As40Se60 glass by HSE06 (remark: a learned potential made the glass) → theoretical band gap (tail states excluded) 2.14 eV
monoclinic BaN3Cl (space group #11) by r²SCANh → static εr 8